DFT (r2SCAN) gives scheelite-type ScVO4 a vibrational entropy at 50 K of 3.6 J/(mol K), a vibrational entropy at 100 K of 19.2 J/(mol K), a vibrational entropy at 200 K of 62.4 J/(mol K), a vibrational entropy at 298 K of 100.8 J/(mol K), a vibrational entropy at 600 K of 187.8 J/(mol K) and a vibrational entropy at 1000 K of 259.8 J/(mol K).
r2SCAN+U+rVV10 predicts that NiMn2O8 (space group P-3, #147) has a vibrational entropy at 50 K of 19 J/(mol K), a vibrational entropy at 100 K of 62 J/(mol K), a vibrational entropy at 200 K of 145 J/(mol K), a vibrational entropy at 298 K of 214 J/(mol K), a vibrational entropy at 600 K of 368 J/(mol K) and a vibrational entropy at 1000 K of 498 J/(mol K).
DFT (r2SCAN) predicts that NaZnHSe (space group R-3m, #166) has a vibrational entropy at 50 K of 15.2 J/(mol K), a vibrational entropy at 100 K of 44.8 J/(mol K), a vibrational entropy at 200 K of 88.8 J/(mol K), a vibrational entropy at 298 K of 119.2 J/(mol K), a vibrational entropy at 600 K of 179.2 J/(mol K) and a vibrational entropy at 1000 K of 226.8 J/(mol K).
DFT (r2SCAN) gives Sc3FeC4 (space group Immm, #71) a vibrational entropy at 50 K of 2.4 J/(mol K), a vibrational entropy at 100 K of 18.4 J/(mol K), a vibrational entropy at 200 K of 71.2 J/(mol K), a vibrational entropy at 298 K of 122.4 J/(mol K), a vibrational entropy at 600 K of 237.6 J/(mol K) and a vibrational entropy at 1000 K of 333.6 J/(mol K).
r2SCAN+rVV10 predicts that Al(OH)2I·2H2O (space group C2/c, #15) has a vibrational entropy at 50 K of 25 J/(mol K), a vibrational entropy at 100 K of 59 J/(mol K), a vibrational entropy at 200 K of 125 J/(mol K), a vibrational entropy at 298 K of 182 J/(mol K), a vibrational entropy at 600 K of 318 J/(mol K) and a vibrational entropy at 1000 K of 434 J/(mol K).
DFT (r2SCAN) gives SrZr4N6 (space group Cmcm, #63) a vibrational entropy at 50 K of 10 J/(mol K), a vibrational entropy at 100 K of 47 J/(mol K), a vibrational entropy at 200 K of 135 J/(mol K), a vibrational entropy at 298 K of 211 J/(mol K), a vibrational entropy at 600 K of 377 J/(mol K) and a vibrational entropy at 1000 K of 512 J/(mol K).
DFT (r2SCAN) predicts that SrAlRuO6 (space group P312, #149) has a vibrational entropy at 50 K of 15.3 J/(mol K), a vibrational entropy at 100 K of 48.6 J/(mol K), a vibrational entropy at 200 K of 115.2 J/(mol K), a vibrational entropy at 298 K of 174.6 J/(mol K), a vibrational entropy at 600 K of 306.9 J/(mol K) and a vibrational entropy at 1000 K of 414.9 J/(mol K).
DFT (r2SCAN) gives Zr5CuBi3 (space group P63/mcm) a vibrational entropy at 50 K of 41.4 J/(mol K), a vibrational entropy at 100 K of 128.7 J/(mol K), a vibrational entropy at 200 K of 259.2 J/(mol K), a vibrational entropy at 298 K of 343.8 J/(mol K), a vibrational entropy at 600 K of 497.7 J/(mol K) and a vibrational entropy at 1000 K of 612.0 J/(mol K).